Calculated properties

compound & symmetry & theory & result \\
\hline
InAl3P2Sb2 & Pmm2 & DFT (LDA) & cell volume (8 atoms) 200.1 Å³ \\
Cs₂Ta₂Te₃S₃ & P222₁, No. 17 & r²SCAN+rVV10 & volume of the unit cell 632.0 Å³; number of formula units Z 2 \\
Pr₂NbO₄(AsO₄) & I-4m2, No. 119 & DFT (r2SCAN) & volume of the conventional unit cell (24 atoms) 370.1 Å³; volume per atom 15.42 Å³ \\
Pt2B & P4/mmm & DFT (PBEsol) & unit cell volume (Z = 1) 38.35 Å³ \\
MoBe₁₆Sn₇Ge₈As₃₂ & P-4, No. 81 & DFT (r2SCAN) & volume of the conventional unit cell 1338 Å³; number of atoms in the cell 64; volume per atom 20.91 Å³ \\
NaCl-type SnSb & - & DFT (PBEsol) & unit cell volume 225.8 Å³; number of formula units Z 4 \\
NbNiSe₃ & P2₁/m, No. 11 & r²SCAN+rVV10 & volume of the unit cell 214.4 Å³; number of formula units Z 2; volume per atom 21.44 Å³ \\
monoclinic RbTaO3 & C2/m & hybrid DFT (HSE06) & unit-cell volume 669.6 Å³; number of formula units Z 8 \\
Ti₂Co₁₂P₇ & P-6, No. 174 & DFT (r2SCAN) & unit cell volume 232.3 Å³; number of formula units Z 1 \\
Zr2VGe6 & C222 & r²SCAN+SOC & conventional cell volume 304.5 Å³; number of formula units Z 2; volume per atom 16.91 Å³ \\
Pd6SiGe2 & P3 & MACE-MPA-0 (machine-learned potential) & unit cell volume (9 atoms) 136.8 Å³ \\
HfZrPt₂Ga₄ & Amm2, No. 38 & MACE-MPA-0 (machine-learned potential) & unit-cell volume (16 atoms) 271.2 Å³ \\
HfVCr₄ & P-3m1, No. 164 & DFT (PBE) & unit cell volume (12 atoms) 164.6 Å³; volume per atom 13.72 Å³ \\
BeC₂ & P4₂/mnm, No. 136 & rev-vdW-DF2 & cell volume 56.85 Å³; number of atoms in the cell 6 \\
YAgSe₂ & R-3m, No. 166 & hybrid DFT (HSE06) & unit cell volume (hexagonal axes, Z = 3) 291.0 Å³ \\
ReSeTe & Pm & PBE+D3(BJ) & unit cell volume (Z = 4) 267.2 Å³ \\